Within r²SCAN, α-AgSO4 in C2/c, no. 15 is found to have a compression modulus of 35 GPa.
Within r²SCAN, orthorhombic Ni7Ce2P4 in Pmn21, no. 31 is found to have a compression modulus of 150 GPa.
cubic TaBaF7 in Pa-3, no. 205 was studied in r²SCAN, where its compression modulus equals 52 GPa.
Within r²SCAN, ZrNbNiSi2 in C2/m is found to have a compression modulus of 186 GPa.